Calculated properties

[PET-OMat-S (machine-learned potential)] tetragonal CaRu2GeP (I4mm): conventional cell volume = 172.6 Å³, number of formula units Z = 2
[PET-OMat-S (machine-learned potential)] Al3AsSb2 (P63mc): unit cell volume = 335.2 Å³, number of atoms in the cell = 12